Compound; Space group; System; Functional; Remark; Result
Zn2Sn2AsBi3; C2; -; DFT (r2SCAN); -; "density 6.926 g/cm³; average nearest-neighbor distance ⟨d_NN⟩ 2.611 Å; unit-cell edge length a 14.20 Å; lattice parameter b 6.367 Å; length of lattice vector c 6.315 Å; β angle of the conventional unit cell 116.0 deg"
Os3 Si1; Fm-3m; -; DFT (r2SCAN); -; "density 17.99 g/cm³; average nearest-neighbor distance ⟨d_NN⟩ 2.618 Å; unit-cell edge length a 6.047 Å; avg. NN distance at the Os site (8 neighbors) 2.618 Å"
Cu3In2CrO6; P63/mcm; -; r²SCAN+U; -; "density 6.15 g/cm³; energy relative to competing phases 24 meV/atom"
Ti4Ni3; P6/mmm; -; DFT (r2SCAN); -; "density 6.428 g/cm³; average nearest-neighbor distance ⟨d_NN⟩ 2.489 Å; unit-cell edge length a 4.800 Å; length of lattice vector c 4.758 Å; mean first-shell distance ⟨R⟩ for the Ti site 2.822 Å"
amorphous Hf75Al25 oxynitride with 10% N; -; -; r²SCAN+rVV10; a learned potential made the glass; "density 8.359 g/cm³; elastic modulus 161 GPa; cation coordination number (mean) 5.90; mean bond length ⟨d⟩ 2.056 Å; ΔE_f -3.39 eV/atom"
O2 Zr5; C2/c; -; DFT (r2SCAN); -; "density 6.77 g/cm³; energy relative to competing phases 6 meV/atom; cohesion energy 6.59 eV/atom; D(E_F) 0.34 per eV per atom"
Fe4 Ti1 Zn1; F-43m; -; DFT (r2SCAN); -; density 7.22 g/cm³
La3 Si8 Th1; P6/mmm; -; DFT (r2SCAN); -; "density 5.66 g/cm³; energy relative to competing phases 30 meV/atom; cohesion energy 5.25 eV/atom; D(E_F) 0.65 per eV per atom"
Ag1 F6 Rb1; R-3; -; hybrid DFT (HSE06); -; "density 3.803 g/cm³; unit-cell edge length a 7.782 Å; length of lattice vector c 7.676 Å"
Mn5 Pd4; Immm; -; DFT (PBEsol); not the ground state; "density 9.147 g/cm³; average nearest-neighbor distance ⟨d_NN⟩ 2.633 Å; unit-cell edge length a 2.803 Å; lattice parameter b 8.308 Å; length of lattice vector c 10.92 Å; avg. NN distance at the Mn site (12 neighbors) 2.713 Å"
Ba1 F2 O7 Si2 Y2; P-1; -; DFT (r2SCAN); -; "density 4.63 g/cm³; energy relative to competing phases -7 meV/atom; cohesion energy 6.61 eV/atom"
Nb2 S4 Ti1; Pmma; -; r²SCAN+rVV10; -; "density 4.93 g/cm³; energy relative to competing phases 5 meV/atom; cohesion energy 5.86 eV/atom"
Ca1 N2 Sn1; I-42d; -; DFT (r2SCAN); elastically unstable; density 4.91 g/cm³
Sr3CaAl2Ir2SbAsO6; Pc; no spin; DFT (r2SCAN); -; "density 6.78 g/cm³; cohesion energy 5.57 eV/atom; D(E_F) 0.168 per eV per atom"
Al3 Ga1 N2 P2; Cmm2; -; DFT (r2SCAN); -; "density 3.336 g/cm³; average nearest-neighbor distance ⟨d_NN⟩ 2.061 Å; unit-cell edge length a 6.956 Å; lattice parameter b 7.022 Å; length of lattice vector c 4.905 Å; average distance between P and its 4 nearest neighbours 2.287 Å"
B1 Ga1; R3m; -; DFT (r2SCAN); -; "density 5.548 g/cm³; average nearest-neighbor distance ⟨d_NN⟩ 2.014 Å; unit-cell edge length a 3.086 Å; length of lattice vector c 17.53 Å; mean first-shell distance ⟨R⟩ for the Ga site 2.332 Å"